PdSiSe3 (C2/m), electrons
functional: r2SCAN with spin–orbit coupling
remark: The undoped crystal's own electrons and holes change the coefficient by 10 μV/K or more up to 10¹⁸ per cm³ at 900 K, and the second set's often at heavier doping and lower temperature too. Those values hang on the gap, and on giving electrons and holes the same relaxation time. r2SCAN usually makes a gap too narrow
Seebeck coefficient at 300 K (doping 1e+18 per cm³): -467 μV/K
Seebeck coefficient at 300 K (doping 1e+19 per cm³): -273 μV/K
Seebeck coefficient at 300 K (doping 1e+20 per cm³): -114 μV/K
Seebeck coefficient at 300 K (doping 1e+21 per cm³): -41 μV/K